DFT results

AcNiIn [C2/m] | r2SCAN | unit-cell volume 300.1 Å³ | number of formula units Z 4 | volume per atom 25.01 Å³
Sn2Mg2SeTe3 [P3m1] | rev-vdW-DF2 | volume of the unit cell 290.4 Å³ | number of atoms in the cell 8